Computed values

formula & symmetry & functional & result \\
\hline
PbZnSe₂ & R3̄m & DFT-PBEsol & volume of the unit cell (hexagonal axes) 275.7 Å³; number of formula units Z 3 \\
Pb₃ZnSTe₃ & Amm2 & DFT-HSE06 & unit-cell volume (16 atoms) 519.4 Å³ \\
Ca4SmAsS4 & I4/m & r2SCAN+rVV10 & volume of the unit cell (Z = 2) 473.4 Å³ \\
Mg₂ZnV₂O₈ & C2/m & DFT-r2SCAN & unit-cell volume (Z = 2) 285.5 Å³; volume per atom 10.98 Å³ \\
Zr₃Al & Pmmn & PET-MAD-S 1.6 (machine-learned potential) & unit cell volume (8 atoms) 170.0 Å³ \\
Sr₂CaTe₃ & P3̄m1 & DFT-HSE06 & cell volume V (6 atoms) 214.9 Å³ \\
GaAlPSb & R3m & DFT-PBE & cell volume (hexagonal axes) 306.6 Å³; number of formula units Z 3; volume per atom 25.55 Å³ \\
TiMnO₄ & P2₁/c & MACE-MPA-0 (machine-learned potential) & unit cell volume (12 atoms) 123.7 Å³ \\
gadolinium nickel borocarbide & I4/mmm & rSCAN & cell volume V (12 atoms) 130.1 Å³ \\
Hg2SiO3(CO3) & Pmc21 & DFT-r2SCAN & volume of the conventional unit cell 294.0 Å³; number of formula units Z 2 \\
Rb₂AsPSe₆ & Imm2 & optB88-vdW & volume of the unit cell (Z = 2) 635.3 Å³ \\
BaSb & P6̄m2 & PET-OMAD-S (machine-learned potential) & unit-cell volume 165.4 Å³; number of formula units Z 2 \\